DFT results

## spinel ZnFe$_2$O$_4$
PBEsol+DMFT at 600 K with no U on the anions, paramagnetic, at long wavelengths results
zero-frequency electronic refractive index n(0) within DMFT: 1.961
lab value: refractive index 2.36 (franklinite, at 589 nm)

## Cd$_3$O$_2$S (Cc, #9), Gd incorporated on the Cd sublattice (Gd$_{\mathrm{Cd}}$), position 4a, x/a = 0.06, y/b = 0.23, z/c = 0.51
r2SCAN with HSE06 band edges results
remark: further charges may be stable; 4f levels left out
(0/+1) thermodynamic transition level above the valence band edge: 1.13 eV
(0/+1) thermodynamic transition level below the conduction band edge: 0.01 eV

## α-KErW$_2$O$_8$, neutral vacant O site (Va$_{\mathrm{O}}$), 8f (0.02, 0.39, 0.97), under oxygen-rich growth conditions
r²SCAN results
energy of formation with atoms fixed at their unrelaxed positions: 5.91 eV
change in total magnetization ΔM (4f moments not counted): 0.0 μ_B

## Sr$_3$DyRhO$_6$ (R$\bar{3}$c, #167)
r²SCAN results
u$_{rms}$ of Sr along c at 298 K: 0.074 Å
root mean square atomic displacement (Sr, ⊥ c, 298 K): 0.075 Å
u$_{rms}$ of Dy along c at 298 K: 0.057 Å
root mean square atomic displacement (Dy, ⊥ c, 298 K): 0.065 Å
u$_{rms}$ of Rh along c at 298 K: 0.052 Å
root mean square atomic displacement (Rh, ⊥ c, 298 K): 0.057 Å